BaMgS3Zn in Pmn2_1 | a learned potential, harmonic, on a structure that the potential relaxed and DFT didn't | lowest Γ-point optical phonon frequency from a machine-learned potential (negative if imaginary) 49 cm-1 | highest Γ-point phonon frequency without LO-TO splitting (machine-learning potential) 390 cm-1 | phonon ω_min over cell-doubling q (ML potential, < 0 if imaginary) 26 cm-1 | MLIP minimum phonon frequency ω_min (negative if imaginary, otherwise 0) 0 cm-1 | MLIP maximum phonon frequency 433 cm-1 | average phonon frequency from a machine-learning interatomic potential 194 cm-1
Ga2O5Si in Pnma | PET-MAD, harmonic, on a structure that the potential relaxed and DFT didn't | lowest Γ-point optical phonon frequency from a machine-learned potential (negative if imaginary) 90 cm-1 | highest Γ-point phonon frequency without LO-TO splitting (machine-learning potential) 1133 cm-1 | phonon ω_min over cell-doubling q (ML potential, < 0 if imaginary) 67 cm-1 | MLIP minimum phonon frequency ω_min (negative if imaginary, otherwise 0) 0 cm-1 | MLIP maximum phonon frequency 1164 cm-1 | average phonon frequency from a machine-learning interatomic potential 450 cm-1
HoB6 in Pm-3m, element: Ho | a learned potential, harmonic, on a structure that the potential relaxed and DFT didn't | lowest Γ-point optical phonon frequency from a machine-learned potential (negative if imaginary) 120 cm-1 | highest Γ-point phonon frequency without LO-TO splitting (machine-learning potential) 1370 cm-1 | phonon ω_min over cell-doubling q (ML potential, < 0 if imaginary) 53 cm-1 | MLIP minimum phonon frequency ω_min (negative if imaginary, otherwise 0) 0 cm-1 | MLIP maximum phonon frequency 1370 cm-1 | average phonon frequency from a machine-learning interatomic potential 609 cm-1
CuGaP in Pmm2 | PET-MAD, harmonic, on a structure that the potential relaxed and DFT didn't | lowest Γ-point optical phonon frequency from a machine-learned potential (negative if imaginary) 13 cm-1 | highest Γ-point phonon frequency without LO-TO splitting (machine-learning potential) 395 cm-1 | phonon ω_min over cell-doubling q (ML potential, < 0 if imaginary) 6 cm-1 | MLIP minimum phonon frequency ω_min (negative if imaginary, otherwise 0) 0 cm-1 | MLIP maximum phonon frequency 395 cm-1 | average phonon frequency from a machine-learning interatomic potential 213 cm-1
FO4Sr2V in P2_1/c | PET-MAD, harmonic, on a structure that the potential relaxed and DFT didn't | lowest Γ-point optical phonon frequency from a machine-learned potential (negative if imaginary) 61 cm-1 | highest Γ-point phonon frequency without LO-TO splitting (machine-learning potential) 899 cm-1 | phonon ω_min over cell-doubling q (ML potential, < 0 if imaginary) 24 cm-1 | MLIP minimum phonon frequency ω_min (negative if imaginary, otherwise 0) 0 cm-1 | MLIP maximum phonon frequency 926 cm-1 | average phonon frequency from a machine-learning interatomic potential 320 cm-1